We ran PET-MAD-S 1.6 (machine-learned potential) on trigonal Y3GaN4 in #156 (remark: doubtful: it relaxed to a cell whose proportions differ from the given one's by over 8%) and found that its unit cell volume (Z = 1) is 127.0 Å³.
We ran DFT-LDA on trigonal ordered GaTe0.5S0.5 in #164 and found that its unit cell volume (8 atoms) is 196.9 Å³.
We ran rev-vdW-DF2 on monoclinic WTiSiGe3 in #5 and found that its conventional cell volume (Z = 2) is 183.4 Å³.
When hexagonal K3Cr2Cl9 in #176 is calculated with r2SCAN+U+rVV10, the unit-cell volume is 692.4 Å³, the number of atoms in the cell is 28 and the volume per atom is 24.73 Å³.
When trigonal InGa2P2Bi in #156 is calculated with GGA-PBEsol, the unit cell volume (6 atoms) is 152.6 Å³ and the volume per atom is 25.43 Å³.
When In3AsSb2 in P3m1 is calculated with GGA-PBE, the volume of the unit cell is 208.0 Å³ and the number of atoms in the cell is 6.
We ran r²SCAN on Sc2CoAl4Si2 in I4/mmm and found that its conventional cell volume is 295.4 Å³ and its number of formula units Z is 2.
When orthorhombic Ba2SrF6 in #71 is calculated with SevenNet-0 (machine-learned potential), the volume of the conventional unit cell (Z = 2) is 349.7 Å³ and the volume per atom is 19.43 Å³.
We ran HSE on cubic BaSrTi2O6 in #225 and found that its unit cell volume (40 atoms) is 488.0 Å³.
We ran r²SCAN on CsCu3Se2 in C2/m and found that its cell volume V is 520.3 Å³ and its number of formula units Z is 4.
We ran r2SCAN+rVV10 on monoclinic MgScSbO5 in #14 and found that its unit-cell volume is 365.4 Å³, its number of formula units Z is 4 and its volume per atom is 11.42 Å³.
We ran SevenNet-0 (machine-learned potential) on tetragonal TiSi3C4 in #115 and found that its unit cell volume (Z = 1) is 88.46 Å³.
When monoclinic Sn2Pb3Si3 in #6 is calculated with r²SCAN (remark: doubtful: it relaxed to a cell whose proportions differ from the given one's by over 8%), the unit cell volume is 246.1 Å³ and the number of formula units Z is 1.
We ran GGA-PBEsol on cubic ZnTiF6 in #225 and found that its unit-cell volume (Z = 4) is 467.3 Å³.
We ran GGA-PBEsol on monoclinic Sn5SSe2Te2 in #8 and found that its unit cell volume (20 atoms) is 550.7 Å³ and its volume per atom is 27.53 Å³.
When MoNSeO7 in P21/c is calculated with r2SCAN+rVV10, the unit cell volume is 562.8 Å³ and the number of atoms in the cell is 40.
When tetragonal MnSi2 in #123 is calculated with DFT-LDA, the cell volume (Z = 1) is 38.29 Å³ and the volume per atom is 12.76 Å³.
When orthorhombic Ir2CoPtAl4 in #65 is calculated with GGA-PBEsol, the cell volume (16 atoms) is 209.9 Å³.
When C15H16Br2Cl2O4V in P2/c is calculated with r2SCAN+rVV10, the unit cell volume is 856.8 Å³, the number of formula units Z is 2 and the volume per atom is 10.71 Å³.
When orthorhombic Cd2Hg2SSeTe2 in #38 is calculated with optB88-vdW, the unit cell volume is 515.1 Å³, the number of formula units Z is 2 and the volume per atom is 32.19 Å³.
We ran r²SCAN on BiOsSe in P21/c and found that its volume of the conventional unit cell is 256.7 Å³ and its number of atoms in the cell is 12.
When orthorhombic Ba2TaVN6 in #38 is calculated with HSE12s, the conventional cell volume is 329.0 Å³ and the number of atoms in the cell is 20.
We ran GGA-PBEsol on orthorhombic V2MoMn in #51 and found that its conventional cell volume is 102.1 Å³ and its number of atoms in the cell is 8.
We ran r²SCAN on monoclinic LaAlSe2 in #4 and found that its conventional cell volume (8 atoms) is 201.6 Å³.
We ran GGA-PBE on tetragonal GaAl2PAs2 in #119 and found that its volume of the conventional unit cell (Z = 2) is 271.9 Å³.
We ran DFT-LDA on cubic MnS2 in #205 and found that its unit-cell volume is 156.9 Å³ and its number of formula units Z is 4.
When orthorhombic CsFePO4 in #62 is calculated with r2SCAN+rVV10, the unit cell volume (28 atoms) is 471.0 Å³.
We ran MACE-MPA-0 (machine-learned potential) on rhombohedral Pb4GeSeTe4 in #160 and found that its conventional cell volume (hexagonal axes) is 985.6 Å³, its number of atoms in the cell is 30 and its volume per atom is 32.85 Å³.
When rock-salt HgS in #225 is calculated with HSE06+D3(BJ), the volume of the unit cell is 160.6 Å³ and the number of formula units Z is 4.
We ran PET-OMat-S (machine-learned potential) on rhombohedral Ge5Si2C3 in #160 and found that its unit cell volume (hexagonal axes, 30 atoms) is 462.7 Å³.
We ran DFT-LDA on La2NiPd in P4/mmm and found that its conventional cell volume (4 atoms) is 86.14 Å³ and its volume per atom is 21.54 Å³.
We ran rev-vdW-DF2 on trigonal Bi4GeTe4 in #164 and found that its cell volume is 298.4 Å³, its number of atoms in the cell is 9 and its volume per atom is 33.16 Å³.